Calculated properties

stenonite (Sr$_{2}$Al(CO$_{3}$)F$_{5}$) by r2SCAN meta-GGA => B/G ratio 2.14, longitudinal sound velocity 5.32 km/s, shear wave velocity 2.86 km/s, Debye-averaged speed of sound 3.19 km/s, Debye temperature T$_{D}$ 406 K, minimum lattice contribution to the thermal conductivity 1.1 W m-1 K-1
CsAuTe [Pmma], at 300 K by r2SCAN+rVV10 => κ$_{L}$ 0.45 W m-1 K-1, κ$_{L}$ (isotopically pure) 0.45 W m-1 K-1, lattice thermal conductivity κ$_{L}$ for 100 nm grains 0.38 W m-1 K-1, lattice thermal diffusivity 0.43 mm²/s, isochoric heat capacity Cv 1.05 MJ/(m³ K), specific-heat-weighted anharmonic phonon linewidth in percent of frequency 7.5
Al(111) (Fm$\bar{3}$m) on top of Al$_{4}$C$_{3}$(0001) (R$\bar{3}$m) by r2SCAN+rVV10 with HSE06 band edges (remark: this method failed a lab check: a barrier's change between two metals on one substrate) => barrier height Φ$_{Bn}$ 0.962 eV, barrier height Φ$_{Bp}$ 1.18 eV
InNiF6 [R-3], -1.5% uniaxial strain along [0001] by HSE06 hybrid DFT (remark: doubtful: the run may have ended in a false, metastable or unconverged electronic or spin state) => theoretical energy gap 1.98 eV
alpha-Zr$_{5}$Si$_{4}$, at a temperature of 300 K by r2SCAN meta-GGA => 50% quantile of the κ$_{L}$-weighted phonon frequency distribution 63 1/cm, 90% quantile of the κ$_{L}$-weighted phonon frequency distribution 102 1/cm
NiGe(001) (Pnma) deposited on NdCd(100) (Pm$\bar{3}$m) by r2SCAN+rVV10 => interfacial work of separation 3.25 J m⁻², smallest cross-interface atomic separation 2.84 Å, contact potential across the interface 1.74 eV
Hf2As [Pnma] by r2SCAN meta-GGA => L* value 76, CIELAB a* 0.00, CIELAB yellow-blue coordinate b* 4, C* 4
Cd1 Cs1 K1 Si1 Te4 [C2/c], temperature: 300 by Boltzmann equation in r2SCAN => directionally averaged lattice thermal conductivity κ$_{L}$ at 300 K from the r2SCAN phonon BTE 0.25 W m-1 K-1, 300 K lattice thermal conductivity (LTC) in the lowest-κ direction from r2SCAN Boltzmann transport calculations 0.21 W m-1 K-1, lattice thermal conductivity anisotropy ratio κ$_{max}$/κ$_{min}$ at 300 K (BTE, r2SCAN) 1.40, mean relative phonon linewidth at 300 K (r2SCAN) 7.8 %, relative coherence contribution to the lattice thermal conductivity at 300 K (r2SCAN) 50 %